Simulation summary

r²SCAN+rVV10 shifted to the HSE06 gap run on Bi₂SnS₄ (Pnma) finished: refractive index at 589 nm (along a) = 4.84, refractive index at 589 nm (along b) = 5.20, refractive index at 589 nm (along c) = 4.86
AM05 run on BaAl₂Te₄ (I422) finished: calculated band gap = 1.60 eV
r²SCAN+rVV10 shifted to the HSE06 gap run on C₁₆H₁₈Cu₃N₂O₁₈P₄ (P-1) finished: onset of direct absorption at 1 per μm = 4.00 eV, calculated onset above band gap = 0.00 eV, onset of direct absorption at 10 per μm = 4.23 eV, direct absorption at 589 nm = 0.00 per μm, efficiency of an ideal solar cell 0.5 μm thick by direct absorption = 0.0 %
SCAN run on GePb3C3Sn (Amm2) finished: density of states within about 0.2 eV of the Fermi level = 0.161 states/eV per atom